cubic AuTi$_{2}$S$_{4}$ in Fd$\bar{3}$m, No. 227, 197Au nuclear gamma resonance (NGR) spectrum / DFT (r2SCAN) / gold quadrupole splitting Δ: 0.00 mm/s